Computed values

Fe substituting for Co in Co2NiGa3 [P4/mmm] (1 in 8) was studied in DFT-HSE06, where its density of electronic states g(E) within roughly 0.4 eV on either side of the Fermi level equals 0.271 states/eV per atom.

Within SOGGA, δ-molybdenum mononitride [P63mc] (under an applied pressure of 20 GPa) is found to have a density of electronic states g(E) within roughly 0.4 eV on either side of the Fermi level of 0.385 states/eV per atom.

Mg substituting for Ti in TiRh7 [Fm-3m] (1 in 4) was studied in DFT-PBEsol, where its density of electronic states g(E) within roughly 0.4 eV on either side of the Fermi level equals 0.990 states/eV per atom.

Within DFT-r2SCAN, CaFePN [P4/nmm] is found to have a density of electronic states g(E) within roughly 0.4 eV on either side of the Fermi level of 0.346 states/eV per atom.